Simulation summary

At the AM05+U level, NpCl3 in P6_3/m shows a conventional cell volume of 204.0 Å³, a number of formula units Z of 2 and a volume per atom of 25.50 Å³.